Computed values

At the r²SCAN+rVV10 level, monoclinic ReBrCl3 (#12) shows a unit cell volume of 473.6 Å³ and a number of atoms in the cell of 20. According to SevenNet-0 (machine-learned potential), Ag (Fm-3m) has a unit cell volume (4 atoms) of 72.37 Å³ and a volume per atom of 18.09 Å³. At the SevenNet-l3i5 (machine-learned potential) level, trigonal GaAlP2 (#156) shows a unit cell volume of 83.37 Å³ and a number of formula units Z of 1. According to r²SCAN, HfNiRhIr (Pmmm) has a unit cell volume of 57.68 Å³ and a number of atoms in the cell of 4. At the GGA-PBE level, alpha-FeSO4 (Cmcm) shows a unit cell volume (Z = 4) of 288.5 Å³. According to GGA-PBEsol, cubic RuSn2 (#225) has a unit cell volume (Z = 4) of 251.7 Å³. According to r²SCAN, hexagonal Hf5Si3 (#193) has a unit cell volume (Z = 2) of 293.4 Å³. According to PBE+D3(BJ), SnSSe (P63mc) has a unit cell volume of 137.3 Å³, a number of formula units Z of 2 and a volume per atom of 22.88 Å³. According to r²SCAN, tetragonal Ag2In2Sn (#127) has a unit cell volume of 224.9 Å³ and a number of formula units Z of 2. According to GGA-PBEsol, antiperovskite Sr3PbO (Pm-3m) has a unit cell volume of 133.9 Å³ and a number of formula units Z of 1. At the GGA-PBEsol level, orthorhombic PtSi (Pnma) shows a unit cell volume (8 atoms) of 119.1 Å³. According to r²SCAN+D4, B2Se2ClF (Amm2) has a unit cell volume (24 atoms) of 561.3 Å³. At the r²SCAN level, PbSnAs2 (I-42d) (remark: doubtful: it relaxed to a cell whose proportions differ from the given one's by over 8%) shows a unit cell volume of 489.6 Å³, a number of formula units Z of 4 and a volume per atom of 30.60 Å³. According to GGA-PBEsol, GaAlN2 (I-42d) has a unit cell volume of 174.6 Å³ and a number of formula units Z of 4. At the BEEF-vdW level, tetragonal CrCo5Cu2 (#139) (remark: doubtful) shows a unit cell volume (16 atoms) of 182.1 Å³ and a volume per atom of 11.38 Å³. According to GGA-PBEsol, CuPd2Sn (Fm-3m) has a unit cell volume of 242.3 Å³ and a number of atoms in the cell of 16.